{"formula": "rhombohedral lithium molybdenum nitride Li₂MoN₂", "sg": "R3m, no. 160", "xc": "DFT-r2SCAN", "mass per unit volume [g/cm³]": 5.04, "cohesive energy of the solid [eV per atom]": 4.40}
{"formula": "monoclinic ordered Sn₀.₅Si₀.₅O₂", "sg": "P2, no. 3", "case": "under biaxial strain of +2.4% in the (100) plane", "xc": "DFT-PBEsol", "direction-averaged hole mass mh (harmonic mean) [m0]": 4.382, "E_strain [meV/atom]": 2.009, "average of the two in-plane principal stresses (tension taken as positive) [GPa]": 1.255}
{"formula": "trigonal magnesium germanium nitride", "sg": "P3m1, no. 156", "experimental value": "MgGeN2 (Pna21): density 4.41 g/cm³ (X-ray density, X-ray powder diffraction)", "xc": "DFT-r2SCAN", "cell length a [Å]": 3.209, "unit-cell edge length c [Å]": 5.352, "mass per unit volume [g/cm³]": 4.348, "average nearest-neighbor distance ⟨dNN⟩ [Å]": 1.873}
{"formula": "rhombohedral Pb₂InS₂I", "sg": "R3m, no. 160", "xc": "DFT-r2SCAN", "cell volume per atom [Å³ per atom]": 31.3}
{"formula": "L12 PtCu₃", "case": "pressurized to 3 GPa", "xc": "PW91", "remark": "doubtful", "density of states within about 0.2 eV of the Fermi energy [states/eV per atom]": 0.425, "mean magnitude of the group velocity on the Fermi surface [10⁵ m/s]": 5.559}
{"formula": "orthorhombic cadmium sulfide", "sg": "Cmc2₁, no. 36", "experimental value": "CdS (greenockite, hexagonal, P63mc): density 4.82 g/cm³", "xc": "DFT-PBEsol", "cell length a [Å]": 4.131, "lattice constant b [Å]": 7.152, "unit-cell edge length c [Å]": 6.721, "mass per unit volume [g/cm³]": 4.833, "average nearest-neighbor distance ⟨dNN⟩ [Å]": 2.525, "average bond length from S to its 4 closest atoms [Å]": 2.526}
{"formula": "monoclinic cesium lanthanum lutetium oxide Cs₂LaLuO₄", "sg": "C2/m, no. 12", "xc": "DFT-HSE06", "calculated minimum direct energy gap [eV]": 3.90}
{"formula": "strontiofluorite (strontium fluoride)", "case": "-2.4% equibiaxial strain in (001), other strain components zero", "xc": "HSE06@PBE", "calculated minimum vertical band gap [eV]": 9.410}
{"formula": "rhombohedral cesium germanium iodide", "xc": "vdW-DF-cx", "stabilisation energy of the polar phase relative to the non-polar reference [meV/atom]": 3.0, "polarization switching barrier [meV/atom]": 3.0}
{"formula": "trigonal titanium(III) oxide", "sg": "P-3m1, no. 164", "xc": "DFT-PBE", "density of states within about 0.2 eV of the Fermi energy [states/eV per atom]": 0.462}
{"formula": "orthorhombic lutetium zirconium cobalt silicide LuZrCo₂Si₆", "sg": "Amm2, no. 38", "xc": "a learned potential, quasi-harmonic to first order, on a structure that the potential relaxed and DFT didn't", "average linear thermal expansion coefficient at 300 K (machine-learning potential) [ppm/K]": 8.0, "linear thermal expansivity α averaged over 300–1000 K with a machine-learned force field [ppm/K]": 8.9, "average Grüneisen parameter at 300 K from a machine-learning potential": 1.44, "constant-volume temperature derivative of pressure at 300 K from a machine-learned force field [MPa/K]": 3.37, "axial thermal expansivity along a at T = 300 K using a machine-learned force field [ppm/K]": 9.3, "linear thermal expansion coefficient along the b axis at 300 K from a machine-learned potential [ppm/K]": 8.7}
{"formula": "Li9Cu5Si5", "sg": "R3m", "xc": "DFT-r2SCAN", "total magnetic moment per atom [μ_B/atom]": 0.00}